1. Y2Ru3Si (P63/mmc): r²SCAN magnetic moment 0.32 μB/atom
2. A15 Nb₃Ga (Pm3̄n): r²SCAN magnetic moment 0.00 μB/atom
3. Sc₂FeTl₄Sn₂ (I4/mmm): GGA-PBEsol magnetic moment 0.10 μB/atom
4. MnFeO₂ (I4̄2d): r2SCAN+U (remark: the magnetic order is undecided) magnetic moment 0.25 μB/atom
5. Sr₂CoPoO₆ (P2₁/c): r2SCAN+U magnetic moment 0.00 μB/atom
6. Sr₉Sn₃N₂ (P3̄m1): r²SCAN magnetic moment 0.06 μB/atom
7. LiSm₂YTe₅ (C2/c): r²SCAN (remark: 4f moments left out) magnetic moment 0.00 μB/atom
8. AuTaO₄ (Cmmm): r²SCAN magnetic moment 0.00 μB/atom
9. EuIn₂Pb (P4/mmm): r²SCAN magnetic moment 0.00 μB/atom
10. Ba₃WN₃ (P6₃/m): r²SCAN magnetic moment 0.00 μB/atom
11. MnS2 (R-3m): r2SCAN+rVV10 magnetic moment 0.00 μB/atom
12. In₃CrO₆ (R3̄): r2SCAN+U magnetic moment 0.00 μB/atom
13. Y₅CuPb₃ (P6₃/mcm): r²SCAN magnetic moment 0.00 μB/atom
14. rhombohedral FeF3 (R-3c): r2SCAN+U magnetic moment 0.00 μB/atom
15. CuZnCr4Se8 (F-43m): r²SCAN magnetic moment 0.80 μB/atom
16. CrGa (P2₁), lattice parameters set to CrSn values: r²SCAN magnetic moment 0.00 μB/atom
17. NaMn₂Al₅O₁₂ (Pbam): r2SCAN+U magnetic moment 0.00 μB/atom
18. FeCo4Ga (C2/m): r²SCAN magnetic moment 1.64 μB/atom
19. Fe₃Ni₄Ga (I4/mmm): r²SCAN magnetic moment 1.40 μB/atom
20. Sc₃CrC₄ (Immm): r2SCAN+rVV10 magnetic moment 0.00 μB/atom
21. AuBr₂ (C2/m): r2SCAN+rVV10 magnetic moment 0.00 μB/atom
22. TiMoVO6 (P-31c): GGA-PBEsol magnetic moment 0.32 μB/atom
23. ScNb₂Pd (P4/nmm): r²SCAN magnetic moment 0.01 μB/atom
24. NiAs-type CuSn: r²SCAN magnetic moment 0.00 μB/atom